Calculated properties

[r²SCANh] Cu2Ti3O7 (P-1): magnetic moment per formula unit = 0.00 μB
[MS1] Co4Ag (I4/m, No. 87) (remark: another spin order may be lower): magnetic moment per formula unit = 7.13 μB
[HSE06 hybrid DFT] BiNb3O9 (P21/m): magnetic moment per formula unit = 0.00 μB
[HSE06 hybrid DFT] quartz-type boron phosphate (P3121, No. 152): magnetic moment per formula unit = 0.00 μB
[r²SCAN+rVV10] Cd7MgTe16 (P-1, No. 2): magnetic moment per formula unit = 0.00 μB
[r2SCAN meta-GGA] PtFe (Pm-3m) (remark: not the ground state): magnetic moment per formula unit = 3.63 μB
[r2SCAN meta-GGA] PaLuO4 (Pmmn, No. 59): magnetic moment per formula unit = 0.00 μB
[r2SCAN meta-GGA] LaHS (P63/mmc): magnetic moment per formula unit = 0.00 μB
[r²SCAN+rVV10] KLiAl2Sb2 (P-6m2): magnetic moment per formula unit = 0.00 μB
[PBE+U] Pb2Mn2Cs2O7 (P-3m1, No. 164) (remark: another spin order may be lower): magnetic moment per formula unit = 6.01 μB
[r²SCAN+U] Mn3Ca2O8 (C2/m, No. 12) (remark: the magnetic order is undecided): magnetic moment per formula unit = 9.00 μB
[r²SCAN+rVV10] monoclinic MnCuO2: magnetic moment per formula unit = 0.00 μB
[HSE06 hybrid DFT] ThMn7Ag8F48 (P-1, No. 2) (remark: the magnetic order is undecided): magnetic moment per formula unit = 13.00 μB
[HSE06 hybrid DFT] BiAs3O6 (P21, No. 4): magnetic moment per formula unit = 0.00 μB
[vdW-DF-cx] NiNaAgF4 (I4mm, No. 107) (remark: another spin order may be lower): magnetic moment per formula unit = 2.00 μB
[r²SCAN+rVV10] Mg2HgSe3 (P-4m2): magnetic moment per formula unit = 0.00 μB